Simulation summary

Zn2GaF8 (P-1, triclinic) | r2SCAN+rVV10 | unit-cell volume 127.9 Å³ | number of atoms in the cell 11 | volume per atom 11.63 Å³
LuYAl2O6 (R32, rhombohedral) | MACE-MPA-0 (machine-learned potential) | unit-cell volume (hexagonal axes) 305.6 Å³ | number of formula units Z 3
Sc2Cu2GeSiSb2 (P-4m2, tetragonal) | r2SCAN-L | unit-cell volume 148.8 Å³ | number of atoms in the cell 8
ZnAc2O4 (I4/mmm) | MACE-MPA-0+D3(BJ) (machine-learned potential) | unit-cell volume 201.4 Å³ | number of formula units Z 2 | volume per atom 14.39 Å³
HfZr5N5 (C2/m, monoclinic) | DFT (r2SCAN) | unit-cell volume (22 atoms) 287.6 Å³ | volume per atom 13.07 Å³
SrFeO4 (strontium ferrate(VI)) (I4_1/a, tetragonal) | DFT (r2SCAN) | unit-cell volume 329.8 Å³ | number of formula units Z 4
delafossite CuRhO2 (R-3m, rhombohedral) | PET-OMAD-S (machine-learned potential) | unit-cell volume (hexagonal axes, 12 atoms) 138.1 Å³
ScCu2 (I4/mmm, tetragonal) | DFT (LDA) | unit-cell volume 83.76 Å³ | number of formula units Z 2
NaSbAsF7 (P1) | DFT (r2SCAN) | unit-cell volume (Z = 1) 159.6 Å³
IrCuO4 (I4_1md, tetragonal) | DFT-PBEsol | unit-cell volume (Z = 4) 242.5 Å³
BiAl(AsO3)(BO3) (P1) | DFT (r2SCAN) | unit-cell volume (10 atoms) 146.8 Å³
Pb2Zn2Se3Te (R3m) | PET-OMAD-S (machine-learned potential) | unit-cell volume (hexagonal axes) 735.7 Å³ | number of atoms in the cell 24 | volume per atom 30.66 Å³
BiSb2Te3 (P-3m1) | DFT (r2SCAN) | unit-cell volume (12 atoms) 414.8 Å³
NaAgMgSnS4 (I-4, tetragonal) | vdW-DF3-opt2 | unit-cell volume 395.3 Å³ | number of formula units Z 2 | volume per atom 24.71 Å³
MgNiSi2 (Cmcm, orthorhombic) | DFT (r2SCAN) | unit-cell volume (16 atoms) 236.5 Å³
CuZnInSe3 (Cm, monoclinic) | MACE-MPA-0+D3(BJ) (machine-learned potential) | unit-cell volume (12 atoms) 286.0 Å³
TaMn2Al (Fm-3m, cubic) | DFT (r2SCAN) (remark: doubtful) | unit-cell volume (Z = 4) 230.8 Å³
Ti2GaC (R3m) | DFT (r2SCAN) | unit-cell volume (hexagonal axes) 163.6 Å³ | number of atoms in the cell 12
SnGe3C4 (Pm, monoclinic) | PET-OMAD-S (machine-learned potential) | unit-cell volume (8 atoms) 106.0 Å³
Rb2TlGaTe4 (C2/c, monoclinic) | DFT (r2SCAN) | unit-cell volume 2601 Å³ | number of atoms in the cell 64
Ni2GeS4 (Fd-3m) | PET-OMat-S (machine-learned potential) | unit-cell volume 963.1 Å³ | number of formula units Z 8 | volume per atom 17.20 Å³
Al4TeSe2S (P3m1, trigonal) | PBE+D3(BJ) | unit-cell volume 401.3 Å³ | number of formula units Z 2 | volume per atom 25.08 Å³
TiNb2VN4 (Pmm2, orthorhombic) | DFT (r2SCAN) | unit-cell volume 78.87 Å³ | number of atoms in the cell 8
MgSc2Ni (P4/mmm, tetragonal) | r2SCAN+rVV10 | unit-cell volume (Z = 1) 77.25 Å³